titanium(III) phosphide (TiP) (No. 225); LDA; cell volume V (Z = 4): 116.9 Å³
Cs₄P₂Se₆·4H₂O (No. 58); r2SCAN; cell volume V (Z = 2): 1012 Å³; volume per atom: 21.09 Å³
Rh₂Ni₂MgIn₃ intermetallic (No. 69); r2SCAN; cell volume V: 496.2 Å³; number of formula units Z: 4
indium gallium aluminum antimonide (InGaAl₂Sb₄) (No. 82); PBEsol; cell volume V: 484.2 Å³; number of formula units Z: 2
Bi3 Br1 O4 (No. 123); HSE06; cell volume V: 145.0 Å³; number of formula units Z: 1
NiCu2 (I4/mmm); MACE-MPA-0 (machine-learned potential); cell volume V (Z = 2): 69.64 Å³
CaC2 (I4/mmm); r2SCAN+D4; cell volume V (Z = 2): 94.68 Å³
Al4 Au8 Ba1 Sn4 Sr3 (No. 107); MACE-MPA-0 (machine-learned potential); cell volume V: 967.8 Å³; number of formula units Z: 2
tin niobium fluoride (SnNbF₇) (No. 11); r2SCAN+rVV10; cell volume V: 238.0 Å³; number of formula units Z: 2; volume per atom: 13.22 Å³
silver copper manganese chloride (AgCuMnCl₆) (No. 163); r2SCAN+U; cell volume V (Z = 2): 390.4 Å³; volume per atom: 21.69 Å³
TaPt intermetallic (No. 63); r2SCAN; cell volume V: 133.1 Å³; number of atoms in the cell: 8; volume per atom: 16.64 Å³
scandium tantalum nitride (ScTa₃N₆) (No. 31); r2SCAN; cell volume V (20 atoms): 224.4 Å³; volume per atom: 11.22 Å³